When NbS$_2$I$_2$ (space group C2/m) is calculated with G0W0@r²SCAN (with r²SCAN's spin-orbit coupling added), the calculated least direct gap by G0W0 with spin-orbit coupling is 2.53 eV and the calculated excess of the least direct gap over the band gap by G0W0 with spin-orbit coupling is 0.06 eV.